Calculated properties

Boltzmann equation in PET-OMat, on a structure that the potential relaxed and DFT didn't predicts that tetragonal NiMgO2 (P4/mmm, No. 123) (temperature: 300, grain: 20) (remark: without scattering by spins) has a lattice thermal conductivity along the b axis at 300 K from the Boltzmann transport equation with a machine-learning potential of 33.76 W/(m K), a lattice thermal conductivity along the c axis at 300 K (BTE, MLIP) of 30.64 W/(m K) and an orientationally averaged lattice thermal conductivity κ_lat with grain-boundary scattering (d = 20 nm, T = 300 K, ML potential, BTE) of 9.16 W/(m K).